Computed values

Compound & Space group & Case & Theory & Remark & Result \\
\hline
Ga2AlTe3 & C2/m & - & r2SCAN+rVV10 & - & E_above_hull 11 meV atom⁻¹; cohesion energy 3.31 eV atom⁻¹; density 4.94 g/cm3; formation enthalpy with spin-orbit coupling -0.415 eV atom⁻¹ \\
Pt2Pb5 & R-3m & - & r2SCAN meta-GGA & - & cell volume per atom 27.0 Å3/atom \\
Li5InTe3 & Pnma & - & r2SCAN+rVV10 & - & cell volume per atom 23.4 Å3/atom \\
Li2AgCl3 & Immm & - & r2SCAN+SOC & - & directionally averaged hole effective mass (harmonic mean) 1.438 m_e \\
Sr3B2S6 & C2/m & - & r2SCAN meta-GGA & - & density-of-states mass of conduction electrons 1.7 m_e; NC (300 K) 5.6e+19 per cm³; spacing of the two lowest CBs 0.22 eV; hole effective mass 0.67 m_e; valence band DOS mass 1.3 m_e; 300 K effective density of valence-band states NV 3.5e+19 per cm³ \\
InScO2 & R-3m & - & optB86b-vdW & - & cell volume per atom 15.4 Å3/atom \\
V3Ir/a-HfO2 interface & - & - & r2SCAN meta-GGA & a learned potential made the glass; this method failed a lab check: effective work function on HfO₂ & eWF 3.942 eV \\
YAgGa & C2/m & - & r2SCAN meta-GGA & - & ⟨V_Bader⟩(Y) 16.5 Å³; ⟨V_Bader⟩(Ag) 24.5 Å³; ⟨V_Bader⟩(Ga) 22.0 Å³ \\
defect chalcopyrite HgGa2Se4 & I-4 & +1% strain applied along the [001] axis & PET-OMat-S (machine-learned potential) & - & total energy per atom referenced to zero strain 0.245 meV atom⁻¹; uniaxial normal stress (compression negative) 0.292 GPa \\
Ni2FeAl & Fm-3m & - & r2SCAN meta-GGA & - & formation energy per atom -0.35 eV atom⁻¹ \\
CaI2 & R-3m & - & DFT-LDA & - & cell volume per atom 37.6 Å3/atom \\
Ag4Sb3Se8 & R-3m & - & r2SCAN+rVV10 & - & Sb-site Vzz 3.47 ×10²¹ V/m²; Sb-site field-gradient asymmetry parameter 0.07; magnitude of e²qQ/h at the Sb site 45.6 MHz; highest NQR transition frequency for Sb 13.7 MHz \\